First-principles data

1. LaPt₂Al₃ [Cmcm, orthorhombic]: DFT-r2SCAN crystal density 8.93 g cm⁻³, energy relative to competing phases 65 meV per atom, cohesive energy E_c 5.41 eV atom⁻¹, density of states at the Fermi level 0.36 per eV per atom
2. Rh₂Ge [Pnma, orthorhombic]: DFT-r2SCAN crystal density 11.08 g cm⁻³, energy relative to competing phases -38 meV per atom, cohesive energy E_c 5.39 eV atom⁻¹, density of states at the Fermi level 0.79 per eV per atom [experiment: density = 11.4 g/cm³ (PbCl2 type, pycnometry)]